{"formula": "BiYCs2S4", "sg": "P2/m", "xc": "DFT-r2SCAN", "calculated Eg^dir [eV]": 2.623}
{"formula": "ordered AlSb0.5As0.5", "sg": "I-42d", "case": "p-type conduction", "xc": "r2SCAN with spin–orbit coupling", "S at carrier concentration 1e+18 cm⁻³ and T = 900 K [uV/K]": 653, "S at carrier concentration 1e+19 cm⁻³ and T = 900 K [uV/K]": 456, "S at carrier concentration 1e+20 cm⁻³ and T = 900 K [uV/K]": 266, "S at carrier concentration 1e+21 cm⁻³ and T = 900 K [uV/K]": 116}
{"formula": "Li4Ce3Ge4", "sg": "Immm", "case": "(001) surface, ending in Ce over CeGe2", "xc": "DFT-r2SCAN", "work function φ [eV]": 2.01}
{"formula": "amorphous As30Te25Se45 (at.%)", "xc": "r2SCAN+rVV10", "remark": "a learned potential made the glass", "mass per unit volume [g/cm³]": 4.800, "Young's modulus of elasticity [GPa]": 16.075, "mean coordination number ⟨r⟩": 2.363, "average distance between bonded atoms [angstrom]": 2.517, "formation energy per atom (E_form) [eV atom⁻¹]": 0.018}
{"formula": "WNb11", "sg": "Immm", "xc": "DFT-r2SCAN", "DOS at the Fermi level (SOC included) [per eV per atom]": 1.23, "spin-orbit-corrected cohesive energy E_coh [eV atom⁻¹]": 6.46}
{"formula": "Ba3AsN", "sg": "C2/m", "xc": "r2SCAN with spin–orbit coupling", "thermoelectric power of the undoped crystal along its lowest-resistivity direction at 600 K [uV/K]": 558, "thermoelectric power of the undoped crystal along its lowest-resistivity direction at 900 K [uV/K]": -380, "intrinsic S at T = 600 K along the principal axis with the second-largest σ [uV/K]": -491, "intrinsic S at T = 900 K along the principal axis with the second-largest σ [uV/K]": 183, "intrinsic Seebeck coefficient along the least conductive principal axis at 900 K [uV/K]": -108}
{"formula": "InHgRbF6", "sg": "P312", "xc": "SCAN", "calculated electronic band gap [eV]": 3.48}
{"formula": "CuCoFeGe2", "sg": "Pmma", "xc": "DFT-r2SCAN", "bulk modulus B [GPa]": 131}
{"formula": "AgNiZrSi2", "sg": "I-4m2", "xc": "AM05", "formation energy from the elements [eV atom⁻¹]": -0.52}
{"formula": "VNbP2S6", "sg": "C2", "xc": "DFT-r2SCAN", "elastic shear modulus [GPa]": 13, "Young's modulus of elasticity [GPa]": 33}
{"formula": "RuGaO4", "sg": "P21/c", "case": "double counting: fixed, bands: r2scan, kelvin: 600", "xc": "r2SCAN+DMFT at 600 K with a fixed double counting, paramagnetic", "Eg (DMFT, paramagnetic) [eV]": 0.0, "largest long-lived local moment along one axis in paramagnetic DMFT [μB]": 1.23, "max. local √⟨m_z²⟩ (DMFT) [μB]": 1.99}
{"formula": "HfCaN2", "sg": "I41/amd", "case": "using the CaTiN2 cell parameters", "xc": "HSE12s", "calculated electronic band gap [eV]": 0.73}
{"formula": "Al contact on InAs (001)", "xc": "DFT-r2SCAN", "interface energy [J/m²]": 0.749}
{"formula": "GaLi2BO4", "sg": "I-4", "xc": "r2SCAN with spin–orbit coupling", "valence-band spin splitting Δv [meV]": 3, "conduction-band spin splitting [meV]": 0.00}
{"formula": "HgBeS2", "sg": "Pmc21", "xc": "DFT-HSE06", "softest optical mode frequency at q = 0 (negative if unstable) [1/cm]": 32.51}
{"formula": "Co8Nb", "sg": "I4/mmm", "xc": "DFT-r2SCAN", "average Bader charge of Nb [e]": 1.10, "average Bader charge of Co [e]": -0.14}